Calculated properties

Ir₂Si₂Sn (I4/mmm) by DFT-r2SCAN => real permittivity ε′ at 633 nm -3.9, imaginary dielectric function ε_2(633 nm) 16
bismuth indate (BiInO₃) (Pna2₁), +0.5% biaxial strain in the (010) plane by DFT-PBEsol => lowest ω_opt(Γ) (< 0 if imaginary) 63.10 cm⁻¹
InSSb (C2/m) by r2SCAN+rVV10 => average volume per atom 29 A^3/atom
monoclinic Cu2 Hf1 Se1 Te2 (C2/m, #12), Er-on-Cu substitution, Wyckoff 4i, x = 0.05, y = 0, z = 0.16, growth conditions giving the defect its lowest formation energy by r2SCAN with HSE06 band edges (remark: further charges may be stable) => formation energy ΔE_f with the Fermi level at the center of the bandgap 2.24 eV
RbCuAm2S4 (Cmcm) by DFT-r2SCAN => (ρλ)_max (worst transport axis) 98.1 ×10⁻¹⁶ Ω m², charge-current spin polarization P_j 100 %
CuNi₂O₅Pt (C2/m) by r2SCAN+U => ΔE_f -0.9 eV per atom
Al₃MnS₈Zn₂ (R3̄m) by DFT-r2SCAN => √⟨u_c²⟩ of S at 298 K 0.086 Å, rms thermal displacement of S atoms normal to the c axis at 298 K 0.083 Å
AsCaRu (P6̄m2) by rMS-RPBEl => ΔE_f -0.4 eV per atom
Cu6As4S9 (P1, no. 1), erbium dopant on a copper site, 1a (0.85, 0.94, 0.61), allowed μ_i giving the lowest defect ΔH_f by r2SCAN with HSE06 band edges (remark: further charges may be stable) => E_f(q = +2, E_F = E_VBM) 1.58 eV, E_f(q = 0, E_F = E_VBM) 2.28 eV
CoIrSiTi (F4̄3m), Mg at the Ti position (Mg_Ti), 12.5% Mg by DFT-r2SCAN (remark: not the ground state) => net spin magnetic moment per cell 14 μ_B, largest local spin magnetic moment μ_spin 1.552 μ_B
Sr2AlInBi4 (P4/mmm), 1 + 1 superlattice by DFT-PBEsol => ΔE_f -0.4 eV per atom
Cs₅Hg₁₉ (I4/m) by DFT-r2SCAN => unscreened free-carrier plasma energy ħω_p 2.25 eV, lowest principal unscreened plasma frequency 1.57 eV, first (lowest) plasmon energy 6.43 eV, solar absorptance at zero transmittance 56 %, fraction of daylight transmitted by a 10-nm-thick film 37 %, bandwidth of hyperbolic dispersion 0.00 eV
Ba₂I₆Sr (P6̄2m), at 300 K by r2SCAN+rVV10 => Λ_median of heat-carrying phonons 6.1 nm, median group speed of heat-conducting phonon modes 1.4 km/s, median lifetime of heat-carrying phonons 3.5 ps
C₇H₅P (Pc) by HSE06+D3 => calculated direct band gap 4.152 eV, directionally averaged hole effective mass (harmonic mean) 2.795 mₑ
Ge–Sb–Te–Se glass (22 at.% Ge, 20 at.% Sb, 33 at.% Te and 25 at.% Se) by r2SCAN+rVV10 (remark: a learned potential made the glass; this method failed its lab check; its conductivities tend to be low) => Allen–Feldman thermal conductivity κ_AF at T = 100 K 0.143 W/mK, Allen–Feldman thermal conductivity κ_AF at T = 150 K 0.150 W/mK, Allen–Feldman thermal conductivity κ_AF at T = 200 K 0.153 W/mK, Allen–Feldman thermal conductivity κ_AF at T = 250 K 0.154 W/mK, Allen–Feldman thermal conductivity κ_AF at T = 400 K 0.155 W/mK, Allen–Feldman thermal conductivity κ_AF at T = 500 K 0.156 W/mK
HSbSr (R3m) by PET-OMat-S (machine-learned potential) => lowest ω_opt(Γ) (< 0 if imaginary) 96.00 cm⁻¹